Calculated properties

With r²SCAN, we obtain for A15 V3Si in Pm-3n an ε_1 at 633 nm of 0.95 and an imaginary part of the relative permittivity at 633 nm of 32.
Calculations on Ba2GeF8 in C2/m, No. 12 with G0W0+BSE yield a lowest direct exciton binding energy of 1.893 eV, a lowest dipole-allowed exciton energy of 7.689 eV and an index of refraction at 589 nm (excitons included) of 1.489.
With r2SCAN with HSE06 band edges, we obtain for a vacancy on the neodymium sublattice (V_Nd) in NdGa3(BO3)4 in R32, No. 155 (remark: further charges may be stable) a photoluminescence linewidth at room temperature for recombination of a conduction-band electron with the defect in charge state -2 of 0.87 eV.
With r2SCAN+U, we obtain for La11V12O36 in P1, No. 1 a hull distance of 12 meV per atom and a density ρ of 6.31 g cm⁻³.
Calculations on C16H16O3 in P-1 with r2SCAN+rVV10 yield a n(C 2p) per atom summed over filled states of 2.7, an occupied C 2p band center relative to the valence band maximum of -5.09 eV, a n(H 1s) per atom summed over filled states of 0.6, an occupied H 1s band center relative to the valence band maximum of -5.62 eV, a n(O 2p) per atom summed over filled states of 4.2 and an occupied O 2p band center relative to the valence band maximum of -4.66 eV.
Calculations on Li4AlCr3O8 in P2/m, No. 10 with r2SCAN+U yield a VB1–VB2 splitting in the spin channel of the VBM of 0.11 eV.
With r²SCAN, we obtain for cubic TiP2O7 in Pa-3, No. 205 a ΔE_f of -2.67 eV/atom.
With r2SCAN+U, we obtain for ZnFeSi2O6 in C2/c, No. 15 an energy lowering from the trial's own spin structure to the most stable one found, whether collinear or non-collinear of 0.0 meV per magnetic atom, a noncollinear stabilization energy with the crystal structure held fixed of 0.0 meV per magnetic atom, an energy lowering from the most stable collinear to a non-collinear spin structure of 0.0 meV per magnetic atom, a noncoplanar energy gain ΔE vs. the lowest collinear or coplanar spin arrangement of 0.0 meV per magnetic atom, a stabilization energy of the lowest collinear or noncollinear state relative to the ferromagnet of 1 meV per magnetic atom and a magnetization allowing for noncollinear spins of 0.00 T.